* Sc3S4 (I-43d, No. 220): r2SCAN density 3.48 g/cm³, energy above competing phases 209 meV/atom, cohesive energy 5.41 eV/atom, states at Fermi level 0.70 per eV per atom
* NiZrAsP (P4/nmm, No. 129): r2SCAN density 6.89 g/cm³, energy above competing phases 141 meV/atom, cohesive energy 5.00 eV/atom, states at Fermi level 0.33 per eV per atom
* Bi2Ag5F12 (C2/m, No. 12): r2SCAN density 7.21 g/cm³
* NiCo8Ge (Cmmm, No. 65): r2SCAN density 9.06 g/cm³, cohesive energy 4.64 eV/atom, states at Fermi level 0.72 per eV per atom
* BaAg8 (Imm2): r2SCAN density 8.17 g/cm³, energy above competing phases 53 meV/atom, cohesive energy 2.84 eV/atom, states at Fermi level 0.30 per eV per atom
* CaNb6Ga (Cmcm): r2SCAN density 6.95 g/cm³, energy above competing phases 49 meV/atom, cohesive energy 5.54 eV/atom, states at Fermi level 1.14 per eV per atom
* Ga2BiLaO6 (R3, No. 146): HSE06 density 8.172 g/cm³, mean distance to the nearest neighbour 2.038 Å, lattice constant a 5.522 Å, lattice constant c 13.47 Å, mean distance from the Ga site to its 6 nearest neighbours 1.988 Å
* CrNaF4 (P2_1/c, No. 14): r2SCAN+U density 3.37 g/cm³, energy above competing phases -8 meV/atom